{"formula": "Gd₃Si₆N₁₁", "sg": "P4bm", "xc": "r²SCAN+U, at the ground state's structure", "estimated depth of the Ce³⁺ 5d level below the conduction band edge [eV]": 0.48}
{"formula": "SrY₂F₈", "sg": "C2/m", "xc": "PBEsol, at the ground state's structure", "estimated depth of the Ce³⁺ 5d level below the conduction band edge [eV]": 1.13}